According to r²SCAN, the Lu2Pd3Ga(10-12) surface (P-3m1, no. 164) has a surface energy γ of 1.1 J m⁻².

At the r2SCAN+rVV10 level, the (110) surface of TiIr (Pm-3m) shows a surface energy γ of 1.8 J m⁻².

At the r²SCAN level, the (111) surface of LaIr2B2 (Fddd) shows a surface energy γ of 1.4 J m⁻².

According to r²SCAN, the (100) surface of Cd5S4Te (I-4m2) (6.3 Å film) has a surface energy γ of 0.4 J m⁻².

At the r²SCAN level, the Zr3Ge2(221) surface (P4/mbm, no. 127) shows a surface energy γ of 1.9 J m⁻².

According to r²SCAN, the Hf2Ni3P3(102) surface (Pnma, no. 62) (ISPIN = 1) has a surface energy γ of 1.7 J m⁻².

At the r2SCAN+rVV10 level, the (120) surface of CoBr2 (Pnnm) shows a surface energy γ of 0.3 J m⁻².

According to r²SCAN, the (110) surface of V2MoFe (Fm-3m) (ending in V2MoFe over V2MoFe) has a surface energy γ of 2.7 J m⁻².

At the r²SCAN level, the CaSc3O5(130) surface (Cmcm, no. 63) shows a surface energy γ of 1.1 J m⁻².

At the r²SCAN level, the Sr3CdS4(100) surface (P-43m, no. 215) shows a surface energy γ of 0.6 J m⁻².

At the r²SCAN level, the (11-22) surface of Cr5Te6 (P-31m) shows a surface energy γ of 0.4 J m⁻².

At the r²SCAN level, the ZnW6O12(21-31) surface (R-3, no. 148) shows a surface energy γ of 1.8 J m⁻².

At the r²SCAN level, the SrTi(BO3)2(01-12) surface (R-3, no. 148) (top layer a half layer of O, then B, O, a half layer of O and SrTi) shows a surface energy γ of 0.8 J m⁻².

According to r²SCAN, the La17Sn6RuO36(1-10) surface (P1, no. 1) (remark: may be polar) has a surface energy γ of 0.7 J m⁻².

According to r2SCAN+rVV10, the (211) surface of Pr4As3 (I-43d) has a surface energy γ of 1.1 J m⁻².

At the r2SCAN+rVV10 level, the (10-1) surface of C2H20CuLi2N6O22P6 (P-1) (ending in O (out of HNO2) over O (out of HP2O3), H (out of HO), H, O (out of HO), H, HP2O2 (out of HP2O3), HNO (out of HNO2) and O) shows a surface energy γ of 0.4 J m⁻².

At the r2SCAN+rVV10 level, the AgAuSc2O4(100) surface (Pbcm, no. 57) shows a surface energy γ of 1.3 J m⁻².

According to r²SCAN, the Tl4V2O7(10-10) surface (P-3m1, no. 164) (top layer 2 Tl, then O) has a surface energy γ of 0.3 J m⁻².

At the r²SCAN level, the (001) surface of Pr9Ga4 (I4/m) (ending in Pr9Ga4 over Pr9Ga4) shows a surface energy γ of 0.9 J m⁻².

According to r²SCAN, the FePtSi(210) surface (Pnma, no. 62) has a surface energy γ of 1.5 J m⁻².

At the LDA level, the Rb2LiVS4(010) surface (Fddd, no. 70) (9.8 Å thin film) (remark: doubtful: it includes the strain energy of another functional's geometry) shows a surface energy γ of 0.3 J m⁻².

According to r²SCAN, the (111) surface of antiperovskite Sc3InN (Pm-3m) (ending in half a plane of N over Sc3In) has a surface energy γ of 1.8 J m⁻².

At the r2SCAN+rVV10 level, the (111) surface of AgCd8Sb15 (C2) (remark: perhaps lowered by a distortion) shows a surface energy γ of 0.5 J m⁻².

At the r²SCAN level, the HfNbInC(0001) surface (P-6m2, no. 187) shows a surface energy γ of 1.8 J m⁻².

According to r²SCAN, the BaNi2Al5(103) surface (Immm, no. 71) (top layer Ni, then BaAl5) has a surface energy γ of 1.2 J m⁻².

According to r²SCAN, the Zr3GaO(131) surface (Cmcm, no. 63) has a surface energy γ of 1.8 J m⁻².

At the r2SCAN+rVV10 level, the HgIn6Te4(110) surface (P-1, no. 2) shows a surface energy γ of 0.4 J m⁻².

At the r²SCAN level, the Mg12Cd4Te15S(10-11) surface (R3m, no. 160) shows a surface energy γ of 0.3 J m⁻².

According to r²SCAN, the TiV2Mo6(20-21) surface (P-31m, no. 162) has a surface energy γ of 3.1 J m⁻².

At the r²SCAN level, the (011) surface of Sc3InO2 (Pmmn) (remark: perhaps lowered by a distortion) shows a surface energy γ of 1.2 J m⁻².

According to r²SCAN, the KTb2CuS4(131) surface (Cmcm, no. 63) has a surface energy γ of 0.6 J m⁻².

At the r2SCAN+rVV10 level, the (100) surface of YAgTe2 (P-421m) (ending in Te over YAg) shows a surface energy γ of 0.6 J m⁻².